First-principles data

B7NAs6 (I-4m2, tetragonal); GGA-PBEsol; unit-cell volume 348.0 Å³; number of formula units Z 2; volume per atom 12.43 Å³